| Formula | Space group | System | Method | Remark | Result |
|---|---|---|---|---|---|
| Fr2RbV3F12 | #148 | - | HSE06 | - | theoretical smallest direct band-gap energy E_g,dir 3.35 eV; theoretical electronic band gap E_g with SOC included 3.35 eV |
| Zr2FePtSb2 | #122 | - | HSE06 + SOC | - | intrinsic Seebeck coefficient at 900 K 34 μV K⁻¹ |
| CuAgP2N4 | #82 | superlattice with 1/1 periodicity | HSE06 | - | cell volume per atom 10.3 A^3/atom |
| P2Se3 | P21/c | - | r2SCAN and r2SCAN+rVV10 | - | electronic dielectric constant 7.63; ionic part of the relative permittivity 1.17; refractive index n 2.76; birefringence 0.695; reflectance in the transparent region below the gap 0.220; electronic polarizability 20.8 Å³ per formula unit |
| tetragonal rutile SnO2 | - | (Ga_Sn + Al_Sn) complex | HSE06 | shallow levels aren't counted | lowest stable charge state q_min -2 e |
| amorphous Ge24Sb36Se40 | - | - | r2SCAN with HSE06's shift | a learned potential made the glass; this method failed a lab check: Tauc gap, between like materials | theoretical E_g (Tauc) 0.605 eV |
| PtNi7Si8 | Cm | - | PBEsol | - | cell volume per atom 12.2 A^3/atom |
| Zr2CoIr3In2 | #21 | (010) plane strained biaxially by +3% | r2SCAN | - | lowest ω_opt(Γ) (< 0 if imaginary) 55.51 cm^-1 |
| RbIrSe2 | R3m | - | SevenNet-l3i5 (machine-learned potential) | - | Hill shear modulus 23.82 GPa; E_VRH 62.90 GPa; elastic stiffness constant C11 95.92 GPa; elastic stiffness constant C12 40.45 GPa; elastic stiffness constant C13 39.74 GPa; elastic stiffness constant C33 93.82 GPa |
| NaYP2O7 | P21 | at 300 K | r2SCAN | - | 50% thermal conductivity accumulation frequency at 100 nm grain size 68 cm^-1; 90% thermal conductivity accumulation frequency at 100 nm grain size 397 cm^-1 |
| Ba2LuFeO6 | Fm-3m | at 600 K | r2SCAN+U | - | median mean free path (MFP) of heat-conducting phonons 25 nm; median speed of heat-carrying phonons 2.9 km s⁻¹; median lifetime of the phonons responsible for heat conduction 7.0 ps |
| θ-Al2O3 | - | Ca interstitial migration, q = +2 | r2SCAN | - | migration barrier along [0 1 0] 0.92 eV; upper bound on the migration barrier in the (0 0 1) plane 2.81 eV; upper bound on the 3D migration barrier 3.22 eV |
| Na2C2O4 | P21/c | at 300 K | r2SCAN | - | phonon thermal conductivity parallel to c 1.7 W/(m K) |
| La3AlGe | Fmmm | - | r2SCAN | - | ε_2^inter(3 eV) 14; ε_2^inter(5 eV) 7.5 |
| ScZnIn2 | #63 | - | HISS | - | average DOS within approximately ±0.4 eV of the Fermi level 0.313 states/eV per atom |
| C14H14N4O4Zn | #9 | - | r2SCAN + SOC | - | r2SCAN E_g w/ SOC 3.50 eV |
| TaCo2B3 | #62 | - | r2SCAN | - | single-crystal elastic constant C44 208 GPa; single-crystal elastic constant C55 196 GPa; single-crystal elastic constant C66 216 GPa |
| film of PrOBr(001) on MgMoN2(10-12) | - | - | r2SCAN+rVV10 | - | interface separation energy 0.65 J/m2; d_min (film–substrate) 2.45 Å; dipole-induced potential shift at the interface 0.10 eV |
| Sc2PdZn3 | Fmmm | - | r2SCAN | - | CIELAB lightness 78; CIELAB a* (+ red, − green) 5; color parameter b* 4; CIELAB chroma 7 |
| SrCaMgGeSiO7 (001) | #4 | - | band alignment in G0W0 (on r2SCAN's bands) | - | surface ionisation potential of the most stable crystal face from one-shot GW 5.81 eV; G0W0 electron affinity of the most stable surface -1.37 eV |
| La4ZrN4 | R-3m | - | r2SCAN+rVV10 | - | electric field gradient V_zz at Zr 3.91 ×10²¹ V/m²; EFG asymmetry (Zr) 0.00; magnitude of e²qQ/h at the Zr site 16.6 MHz; Zr NQR frequency ν_NQR (highest line) 4.99 MHz |
| Yb2O2Te | #164 | - | r2SCAN | - | magnitude of the Yb spin magnetic moment with spin-orbit coupling 0.50 μB; net spin magnetic moment including spin–orbit interaction 1.10 μB per formula unit |
| Zn3Co2Fe12O24 | #44 | - | r2SCAN+U | - | energy above the convex hull 80 meV/atom; calculated density 5.04 g/cc |
| Zr2IrRu3 | #166 | - | vdW-DF-C09 | - | average DOS within approximately ±0.2 eV of the Fermi level 1.125 states/eV per atom |